Calculated properties

At the DFT-HSE06 level, PdSc3O6 in R-3 shows a calculated bandgap of 2.49 eV.
According to DFT-r2SCAN, Pd2Pt3Ge2 in C2/m has an optical absorption per unit volume of a small spherical particle in water between 400 and 700 nm of 18 μm²/μm³ and an optical absorption per unit volume of a small spherical particle in water between 700 and 1350 nm of 5.9 μm²/μm³.
According to TASK, Ag3TaS3Te in R3m has a reciprocal of the direction-averaged inverse hole effective mass of 0.659 m_0.
According to DFT-r2SCAN, TlSb4F13 in I-4 has a modulus of rigidity of 9.3 GPa, an elastic modulus (E) of 24.4 GPa, a Poisson ratio of 0.32, a mass density of 5.20 g/cm3, a bulk modulus −V(∂P/∂V) of 21.4 GPa and a universal anisotropic index of 1.3.
At the r²SCAN+rVV10 level, the 237Np Mössbauer parameters of trigonal FeNpI<sub>6</sub> in P-31m, trigonal shows a Np IS vs. NpAl<sub>2</sub> of 4 mm/s.
At the DFT-r2SCAN level, monoclinic lutetium disilicate in C2/m, monoclinic shows a formation enthalpy of -3.48 eV per atom.
At the r²SCAN+rVV10 level, C8H24F6N2Tc in R-3 shows a magnitude of C<sub>Q</sub>(Tc) of 0.335 MHz, a frequency of the uppermost Tc NQR line of 0.056 MHz, an electric field gradient V<sub>zz</sub> at F of 10.1 ×10²¹ V/m² and an asymmetry parameter of the electric field gradient at F of 0.01.
At the r²SCAN+SOC level, orthorhombic Cs<sub>2</sub>HgBrCl<sub>3</sub> in Immm, orthorhombic shows a VB spin splitting of 0.00 meV, a valence-band linear Rashba/Dresselhaus spin-splitting coefficient of 0.00 eV Å, an energy separation of the spin-split conduction bands of 0.00 meV and a spin-splitting coefficient α for conduction electrons of 0.00 eV Å.